First-principles data

CuAu-ordered Al$_{0.5}$Ga$_{0.5}$As [P$\bar{4}$m2, #115] was studied in PET-OMat-S+D3(BJ) (machine-learned potential), where its conventional cell volume (4 atoms) equals 91.44 Å³. Within r²SCAN, GaInSe$_{3}$ [C2/m, #12] is found to have a volume of the conventional unit cell (Z = 4) of 500.3 Å³. double perovskite Ba2LiReO6 [Fm-3m] was studied in GGA-PBEsol, where its conventional cell volume equals 527.3 Å³ and its number of atoms in the cell equals 40. CaSr$_{2}$BaO$_{4}$ [Cmmm, #65] was studied in SCAN+rVV10, where its unit cell volume (16 atoms) equals 273.5 Å³ and its volume per atom equals 17.10 Å³.